Within r2SCAN with spin–orbit coupling, holes in C₄H₅AgN₄S₂ (P1̄, No. 2) (remark: The holes are so heavy that they may hop rather than move in bands, which the calculation assumes) is found to have a maximum PF/τ at room temperature of 4.7 ×10¹⁰ W/(m K² s), a maximum PF/τ at 600 K of 3.8 ×10¹⁰ W/(m K² s) and a maximum PF/τ at 900 K of 3.6 ×10¹⁰ W/(m K² s). Within r2SCAN with spin–orbit coupling, n-type carriers in LaYO₂(O₂) (Cm, No. 8) is found to have a maximum PF/τ at room temperature of 13 ×10¹⁰ W/(m K² s), a maximum PF/τ at 600 K of 30 ×10¹⁰ W/(m K² s) and a maximum PF/τ at 900 K of 36 ×10¹⁰ W/(m K² s). Electrons in AsSe2 (C2/m) was studied in r2SCAN with spin–orbit coupling (remark: The undoped crystal's own electrons and holes change the coefficient by 10 μV/K or more up to 10¹⁹ per cm³ at 900 K, and the second set's often at heavier doping and lower temperature too. Those values hang on the gap, and on giving electrons and holes the same relaxation time. r2SCAN usually makes a gap too narrow. HSE06 gives these bands a gap of 1.06 eV), where its maximum PF/τ at room temperature equals 19 ×10¹⁰ W/(m K² s), its maximum PF/τ at 600 K equals 46 ×10¹⁰ W/(m K² s) and its maximum PF/τ at 900 K equals 67 ×10¹⁰ W/(m K² s). Holes in Na₂CdSnS₄ (I4̄, No. 82) was studied in r2SCAN with spin–orbit coupling, where its maximum PF/τ at room temperature equals 8.1 ×10¹⁰ W/(m K² s), its maximum PF/τ at 600 K equals 15 ×10¹⁰ W/(m K² s) and its maximum PF/τ at 900 K equals 19 ×10¹⁰ W/(m K² s).